Computed values

Ba2HfZrO6 in P4/mmm, at 3 GPa / DFT-PBEsol (remark: doubtful) / hole effective mass (harmonic mean over directions): 1.195 mₑ